r2SCAN+rVV10 predicts that Ag2GeRb2Se4 (Fddd, no. 70) has an energy above hull of 0.0 meV/atom, a cohesive energy of 3.28 eV/atom and a density of 4.99 g/cm³. r2SCAN+rVV10 predicts that Bi2CaMgRa (Cmc21, no. 36) has an energy above hull of 0.0 meV/atom, a cohesive energy of 3.13 eV/atom, a density of 6.56 g/cm³ and a formation energy with spin-orbit coupling of -0.945 eV/atom. r2SCAN+rVV10 predicts that AcFr2I6Na (Fm-3m, no. 225) has an energy above hull of 48 meV/atom, a density of 4.91 g/cm³ and a formation energy with spin-orbit coupling of -1.685 eV/atom. r2SCAN meta-GGA gives GeHgO6Te (P312, no. 149) an energy above hull of 0.0 meV/atom, a cohesive energy of 3.80 eV/atom, a density of 7.40 g/cm³ and a formation energy with spin-orbit coupling of -1.160 eV/atom. r2SCAN meta-GGA predicts that F6HfMg (R-3, no. 148) has an energy above hull of 0.0 meV/atom, a cohesive energy of 5.66 eV/atom, a density of 4.37 g/cm³ and a formation energy with spin-orbit coupling of -3.994 eV/atom. r2SCAN+rVV10 predicts that F6I2Sb (P-1, no. 2) has an energy above hull of 0.0 meV/atom, a cohesive energy of 3.14 eV/atom, a density of 4.67 g/cm³ and a formation energy with spin-orbit coupling of -1.917 eV/atom. r2SCAN+rVV10 gives I4InNa (P21/c, no. 14) an energy above hull of 0.0 meV/atom, a cohesive energy of 2.50 eV/atom, a density of 4.36 g/cm³ and a formation energy with spin-orbit coupling of -0.889 eV/atom. r2SCAN+U predicts that BaMn(PO4)2 (C2/m) has an energy above hull of 0.0 meV/atom and a density of 4.05 g/cm³. r2SCAN+U predicts that Fe4MnO8Zn (F-43m, no. 216) has an energy above hull of 0.0 meV/atom and a density of 5.12 g/cm³. Experimentally, Mn0.5Zn0.5Fe2O4 (alloy, spinel, Fd-3m) has a density of 5240.5 kg/m³ (powder, nanostructure, X-ray density, nanocrystalline, nominal composition, secondary Fe2O3 phase present, X-ray diffraction). r2SCAN+rVV10 predicts that Bi2Fr2InK (Ibam, no. 72) has an energy above hull of 0.0 meV/atom, a density of 6.25 g/cm³ and a formation energy with spin-orbit coupling of -0.527 eV/atom. r2SCAN+rVV10 gives antifluorite K2Se (Fm-3m) an energy above hull of 0.0 meV/atom, a cohesive energy of 2.81 eV/atom and a density of 2.35 g/cm³. Experimentally, it has a cohesive energy of 2.7 eV per atom (heats of formation) and a density of 2.29 g/cm³. r2SCAN meta-GGA predicts that paraelectric Al2BaO4 has an energy above hull of 0.0 meV/atom, a cohesive energy of 6.26 eV/atom and a density of 4.07 g/cm³. In experiments on Al2BaO4 (P63), the density is 3.99 g/cm³. r2SCAN+rVV10 predicts that BaMg2Se3 (Immm, no. 71) has an energy above hull of 34 meV/atom, a cohesive energy of 4.08 eV/atom and a density of 4.48 g/cm³. r2SCAN+U gives F6FeFrMn (Imma, no. 74) an energy above hull of 0.0 meV/atom, a density of 4.93 g/cm³ and a formation energy with spin-orbit coupling of -2.889 eV/atom. r2SCAN meta-GGA predicts that O3PbSe (P21/m, no. 11) has an energy above hull of 0.0 meV/atom, a cohesive energy of 3.89 eV/atom, a density of 6.95 g/cm³ and a formation energy with spin-orbit coupling of -1.045 eV/atom. When it is measured, the density is 7 g/cm³ (monoclinic, 298 K) and the formation enthalpy is -532.08 kJ/mol (single crystal, 298 K, solution calorimetry). r2SCAN+rVV10 predicts that F6GeLiSb (P3, no. 143) has an energy above hull of 61 meV/atom, a cohesive energy of 4.09 eV/atom, a density of 4.25 g/cm³ and a formation energy with spin-orbit coupling of -2.553 eV/atom.